First-principles data

With r2SCAN, we obtain for BaSr4Mg (space group P4/mmm) a resistivity times mean free path of 33.3 ×10⁻¹⁶ Ω m², a lowest plasma frequency of 1.69 eV, a highest plasma frequency of 3.08 eV, a resistivity times mean free path along best axis of 26.2 ×10⁻¹⁶ Ω m² and a resistivity times mean free path along worst axis of 71.8 ×10⁻¹⁶ Ω m².